Computed values

r²SCAN+rVV10 predicts that MoLuO3 (P-1) has a density of 9.01 g/cm3, an energy relative to the most stable decomposition products of -19 meV per atom and an atomisation energy per atom of 6.80 eV/atom. DFT-r2SCAN predicts that LaBa2TeO6 (C2/m) has a density of 6.33 g/cm3. DFT-r2SCAN gives ThLi2N2 (P-3m1) a density of 7.00 g/cm3, an energy relative to the most stable decomposition products of -114 meV per atom and an atomisation energy per atom of 4.95 eV/atom. Measurements on ThLi2N2 (P-3) find a density of 6.95 g/cm³ (X-ray density). r²SCAN+rVV10 predicts that amorphous Si77P23 oxide (remark: a learned potential made the glass) has a density of 2.361 g/cm3, a Young's modulus E of 63.271 GPa, a mean cationic coordination number ⟨CN⟩ of 4.031, a mean nearest-neighbour bond distance of 1.603 Å and a per-atom formation energy of -2.782 eV/atom.